Simulation summary

PBEsol gives Pt₄S (space group P-42₁c) a unit cell volume (Z = 2) of 149.1 Å³ and a volume per atom of 14.91 Å³.